1. SrMg5Si2 [Immm, no. 71], (001) face: DFT (r2SCAN) work function 3.29 eV
2. C7H7NO3S [P-1, no. 2]: r2SCAN+rVV10 electron density of states mass 6.6 m_e, effective density of conduction states at 300 K 4.3e+20 per cm³, distance to the next conduction band 0.01 eV, hole mass 5.3 m_e, hole density of states mass 7.2 m_e, effective density of valence states at 300 K 4.9e+20 per cm³
3. TlCuHfSe3 [Cmcm], (010) surface, ending in half a plane of Tl over 2 Se, from the bulk band edges: DFT (r2SCAN) surface ionization energy 3.92 eV
4. CuNiSbS3 [P2_12_12_1, no. 19], antimony-site vacancy (V_Sb): r2SCAN with HSE06 band edges zero phonon line (electron capture at charge +1) 0.72 eV, relaxation energy (electron capture at charge +1) 0.15 eV, mean phonon energy (electron capture at charge +1) 24 meV, lower bound on the Huang Rhys factor (electron capture at charge +1) 6.3, classical barrier to nonradiative capture (electron capture at charge +1) 0.54 eV, emission peak if radiative (electron capture at charge +1) 0.57 eV
5. Ca4In5Sn2 [P2/m, no. 10]: DFT (r2SCAN) resistivity times mean free path along worst axis 25.8 ×10⁻¹⁶ Ω m²
6. Mg3Pd(OH)6Cl2 [C2/m]: the Bethe-Salpeter equation (on r2SCAN's bands) binding energy of the lowest singlet exciton by the Bethe-Salpeter equation 2.694 eV, height of the first bright exciton above the lowest singlet 1917 meV, separation of the lowest singlet from the first that isn't dark 1917 meV, total oscillator strength of the first bright exciton 0.17 per nm³, best-polarised oscillator strength of the first bright exciton 0.5 per nm³, height of the lowest singlet exciton above the lowest triplet 862.3 meV
7. PbCrTcO6 [P312, no. 149]: DFT (r2SCAN) site moments (Cr) 2.06 μB, site moments (Tc) 0.42 μB
8. LiAlTe2 [I-42d, no. 122]: r2SCAN+rVV10 shear modulus 14.3 GPa, Young's modulus 37.3 GPa, Poisson ratio 0.30, density 4.05 g/cm³, hydrostatic bulk modulus 31.8 GPa, universal anisotropy index 1.1
9. Zr4C2Se [R-3m, no. 166]: DFT (r2SCAN) volume 17.0 Å³ per atom
10. MgBeSn2As4 [I-4, no. 82]: r2SCAN+rVV10 and r2SCAN (remark: signs depend on the cell's orientation) piezoelectric strain coefficient (d14) 0.9 pC/N, piezoelectric strain coefficient (d15) -0.5 pC/N, piezoelectric strain coefficient (d31) -0.9 pC/N, piezoelectric strain coefficient (d36) -0.8 pC/N
11. AgSn [P2_1/m, no. 11]: DFT (r2SCAN) field gradient Vzz (Ag) 1.56 ×10²¹ V/m², field gradient's asymmetry (Ag) 0.73, field gradient Vzz (Sn) -9.24 ×10²¹ V/m², field gradient's asymmetry (Sn) 0.05
12. Pb2NiF6 [P-3, no. 147], in the Sn2NiF6 lattice: DFT (LDA) largest spin moment on one atom 1.618 μB